Computed values

When Sc3TlB (Pm-3m, No. 221) is calculated with r²SCAN, the volume of the conventional unit cell is 102.0 Å³ and the number of formula units Z is 1. We ran HSE06 on CrW5Os2S8 (P1) and found that its volume of the conventional unit cell (16 atoms) is 251.0 Å³. When Sc3PbC (Pm-3m, No. 221) is calculated with PBEsol, the volume of the conventional unit cell (Z = 1) is 92.24 Å³. We ran r²SCAN+rVV10 on C14H14ClNO6 (P-1, No. 2) and found that its volume of the conventional unit cell (Z = 2) is 664.6 Å³. When Pd3IrPt2Ge3 (Pm) is calculated with r²SCAN, the volume of the conventional unit cell is 138.3 Å³ and the number of atoms in the cell is 9. When BaNi2As2 (C2/m, No. 12) is calculated with PBE, the volume of the conventional unit cell (Z = 2) is 205.0 Å³. When 1T-nickel ditelluride (P-3m1, No. 164) is calculated with PET-OMAD-S (machine-learned potential), the volume of the conventional unit cell is 65.91 Å³ and the number of formula units Z is 1. When In3TaS4 (I-43m, No. 217) is calculated with r²SCAN, the volume of the conventional unit cell (Z = 2) is 446.1 Å³.